Q: What does r2SCAN+rVV10 give for a self-trapped electron in CuC2N3 in Cmcm (remark: no self-trapped carrier was found)?
A: The polaron self-trapping energy is 0.00 eV.